HSE06 predicts that BeCu2GeTe3Se [P1] has a unit-cell volume (8 atoms) of 194.5 Å³.

SOGGA11 predicts that Na2ThSb2 [P-3m1] has a unit cell volume (5 atoms) of 163.0 Å³.

vdW-DF-cx gives rock-salt silver fluoride [Fm-3m] a cell volume V of 118.6 Å³, a number of atoms in the cell of 8 and a volume per atom of 14.82 Å³.

r²SCAN gives La2TiInO6 [R-3] a cell volume (hexagonal axes, Z = 3) of 396.5 Å³.

HSE06 gives In3AlBi4 [P-43m] a volume of the conventional unit cell of 293.7 Å³, a number of formula units Z of 1 and a volume per atom of 36.71 Å³.

AM05 predicts that CaMg2Hg2 [I4/mmm] has a volume of the unit cell (10 atoms) of 244.8 Å³.

HSE06 gives Sc3Cu2Hg [P4/mmm] a conventional cell volume (6 atoms) of 112.6 Å³ and a volume per atom of 18.77 Å³.

r²SCAN predicts that Rb2BiCu3F12 [R-3m] has a volume of the conventional unit cell (hexagonal axes) of 805.1 Å³ and a number of formula units Z of 3.

LDA gives Sr2TiRuO6 [P4/mmm] a cell volume (Z = 1) of 115.4 Å³.

r²SCAN predicts that Tl4F3Br [Pmmm] has a unit-cell volume (Z = 1) of 206.8 Å³.

r²SCAN predicts that BaSnS3 [Pnma] has a unit cell volume (Z = 4) of 497.8 Å³.

HSE06 predicts that LiCaN [Pnma] has a volume of the unit cell of 169.2 Å³ and a number of atoms in the cell of 12.

PET-MAD-S 1.6 (machine-learned potential) predicts that NaGaSe2 [I-42d] has a cell volume (16 atoms) of 423.6 Å³.

B3LYP predicts that ytterbium [Fm-3m] has a cell volume V (4 atoms) of 167.8 Å³.

r²SCAN gives CaSnN2 [R-3m] a cell volume V (hexagonal axes) of 156.7 Å³ and a number of formula units Z of 3.

r²SCAN predicts that ScNiB [Pnma] has a cell volume V of 144.0 Å³ and a number of atoms in the cell of 12.

r2SCAN+rVV10 predicts that CsTlSiSe3 [C2/m] has a volume of the unit cell (Z = 4) of 781.7 Å³.

r²SCAN predicts that LuTeCl [P4/nmm] has a cell volume of 146.2 Å³ and a number of atoms in the cell of 6.

r²SCAN gives Sr2CuNiGeSi [Pmm2] a unit cell volume of 144.7 Å³, a number of formula units Z of 1 and a volume per atom of 24.12 Å³.

r²SCAN gives Cu6Sn [P21/m] a unit cell volume of 943.6 Å³ and a number of atoms in the cell of 70.

r²SCAN predicts that Cu4WO5 [Cmc21] has a unit cell volume (Z = 8) of 1046 Å³.

r2SCAN+SOC gives Th3Si2 [P4/mbm] a cell volume V of 256.7 Å³ and a number of formula units Z of 2.

PET-MAD-S 1.6 (machine-learned potential) predicts that SnGe7Si4 [P3m1] has a unit cell volume of 274.5 Å³, a number of formula units Z of 1 and a volume per atom of 22.87 Å³.

PBEsol predicts that InAlAsSb [P3m1] has a volume of the conventional unit cell of 114.8 Å³, a number of atoms in the cell of 4 and a volume per atom of 28.69 Å³.